Simulation summary

1. orthorhombic CuTaS3 (Pnma): PBEsol volume of the conventional unit cell 380.0 Å³, number of atoms in the cell 20